* Pmmn RuB2(110) on I-42d AgAlSe2(110): r2SCAN+rVV10 with HSE06 band edges (remark: this method failed a lab check: a barrier's change between two metals on one substrate) n-type barrier height 0.549 eV, p-type barrier height 1.76 eV
* tin substituting for gallium at the Pt(110)/β-Ga₂O₃(100) interface, 1.89×10¹⁴/cm²: HSE06 (remark: a lone dopant may differ; an idealized interface; the same calculation in r2SCAN failed its lab check on Si and Ge) n-type Schottky barrier height 0.94 eV, Schottky barrier height to p-type material, φBp 3.25 eV